DFT-r2SCAN gives BaBiO₃ (R-3) an O 2p orbital occupancy per atom of 5.0 and a band center ε_2p − E_F of occupied O states of -3.14 eV. r2SCAN+U gives Li₂YUF₈ (I-4) a F 2p orbital occupancy per atom of 5.6 and a band center ε_2p − E_VBM of occupied F states of -6.96 eV. DFT-r2SCAN predicts that In₈Sn₃ (C2/m) has a Sn 5p orbital occupancy per atom of 2.3 and a band center ε_5p − E_F of occupied Sn states of -3.02 eV. DFT-r2SCAN predicts that LiNpNSe (R-3m) has a Se 4p orbital occupancy per atom of 4.9 and a band center ε_4p − E_VBM of occupied Se states of -2.59 eV. r2SCAN+rVV10 gives RbInAl2Cl8 (R-3) a Cl 3p orbital occupancy per atom of 5.5 and a band center ε_3p − E_VBM of occupied Cl states of -2.26 eV. DFT-r2SCAN predicts that ZrCo₃Si₂ (C2/m) has a Zr 4d orbital occupancy per atom of 3.1, a band center ε_4d − E_F of occupied Zr states of -2.68 eV, a Co 3d orbital occupancy per atom of 8.0, a band center ε_3d − E_F of occupied Co states of -2.12 eV, a Si 3p orbital occupancy per atom of 3.0 and a band center ε_3p − E_F of occupied Si states of -4.02 eV. DFT-r2SCAN gives Na₃LiSe₂ (P-4m2) a Se 4p orbital occupancy per atom of 5.4 and a band center ε_4p − E_VBM of occupied Se states of -0.75 eV. DFT-r2SCAN gives HfTi2Ru3 (P4/mmm) a Hf 5d orbital occupancy per atom of 2.9, a band center ε_5d − E_F of occupied Hf states of -3.15 eV, a Ti 3d orbital occupancy per atom of 2.7, a band center ε_3d − E_F of occupied Ti states of -2.72 eV, a Ru 4d orbital occupancy per atom of 7.4 and a band center ε_4d − E_F of occupied Ru states of -2.98 eV. DFT-r2SCAN gives CaMg₆Zr (P4/mmm) a Zr 4d orbital occupancy per atom of 3.9 and a band center ε_4d − E_F of occupied Zr states of -1.12 eV. DFT-r2SCAN predicts that PaSc₃Ru₃ (R3m) has a Ru 4d orbital occupancy per atom of 7.4 and a band center ε_4d − E_F of occupied Ru states of -2.85 eV. DFT-r2SCAN predicts that NbV₂Ga (P4/mmm) has a Ga 4p orbital occupancy per atom of 2.6 and a band center ε_4p − E_F of occupied Ga states of -2.88 eV. DFT-r2SCAN gives V₂Pd₆Pt (C2/m) a V 3d orbital occupancy per atom of 3.7, a band center ε_3d − E_F of occupied V states of -2.03 eV, a Pd 4d orbital occupancy per atom of 9.3, a band center ε_4d − E_F of occupied Pd states of -3.09 eV, a Pt 5d orbital occupancy per atom of 9.0 and a band center ε_5d − E_F of occupied Pt states of -3.68 eV.